formula  symmetry  system  functional  remark  result
monoclinic As3O9Sc  Cc  -  r2SCAN  -  distance to the convex hull 20 meV/atom; E_coh 4.71 eV atom⁻¹; volumetric mass density 3.58 g/cc
orthorhombic MnS5Sr2U  Cmc21  -  r2SCAN  -  main component Vzz of the EFG tensor at Mn 6.07 ×10²¹ V/m²; (Vxx − Vyy)/Vzz at the Mn site 0.50; modulus of the manganese nuclear quadrupole coupling e²Qq/h 48.4 MHz; highest Mn NQR frequency 13.9 MHz
triclinic C8H6N4OS  P-1  -  r²SCAN+rVV10 shifted to the HSE06 gap  -  energy at which direct absorption first reaches 1 per micrometre 3.81 eV; computed absorption onset energy minus bandgap 0.10 eV; energy at which direct absorption first reaches 10 per micrometre 3.90 eV; linear absorption coefficient (direct transitions, 589 nm) 0.00 per μm; photovoltaic efficiency limit of a 0.5 μm film from direct optical transitions 0.2 %
AuInTe2  I-42m  -  HSE06+SOC  -  S (undoped, 900 K) -455 μV/K
Pb2Fe2OS2F2  I4/mmm  -3% biaxial strain in the (001) plane  r2SCAN  -  length of lattice vector a 3.873 angstrom; c 19.26 angstrom; volumetric mass density 7.407 g/cc; mean nearest-neighbour distance 2.335 angstrom; shortest bond length from O to its first coordination sphere 1.936 angstrom; longest center-to-vertex distance in the O coordination polyhedron 1.936 angstrom
scheelite-type MoO4Sr  I41/a  native Mo interstitial (Mo_i)  r²SCAN with HSE06 band edges  further charges may be stable  E_ZPL (hole capture, initial charge +1) 3.02 eV; Franck-Condon shift dFC for capture of a hole by a center of charge +1 0.86 eV; avg. phonon energy (h⁺ capture at q = +1) 57 meV; lower bound to the Huang-Rhys S factor for hole capture at a centre in charge state +1 15.1; classical energy barrier for hole capture by multiphonon emission at charge +1 1.34 eV; luminescence peak if a centre of charge +1 captures a hole radiatively 2.15 eV
ScSbNi2O6  R3  -1% biaxial strain in the (11-20) plane  HSE06  not the ground state  magnetization M 0.4 μB per atom
monoclinic BaGe2HfO7  C2  -  r2SCAN  -  me* at 22° from the ab-plane normal 0.41 m0; electron mass 8° off the [10−1] direction 0.47 m0; electron effective mass me* along the b direction 0.49 m0
monoclinic AgBiSe3Sr  P21/m  (10-1) facet, Sr-terminated, with Se beneath  r²SCAN+rVV10  -  outward relaxation of surface Sr atoms relative to the slab center -0.53 angstrom
rhombohedral In4Se8Sn  R3m  +3% strain applied along the [1-100] axis  r2SCAN  -  volume 28 Å^3/atom
monoclinic OS2Y2  P21/c  (100) facet, S-terminated, with Y beneath  r2SCAN  -  occupied surface-state energy relative to the VBM 0.52 eV; direction-averaged surface stress (tensile positive) 0.5 N/m
monoclinic MgMnMo2N4  P2/c  600 K  r2SCAN  -  intragranular κ_lat along the a axis (grain size 100 nm) 3.8 W m-1 K-1; lattice contribution to the thermal conductivity along b within one grain of size 100 nm 14 W m-1 K-1; lattice thermal conductivity along the c axis within a single 100 nm grain 14 W m-1 K-1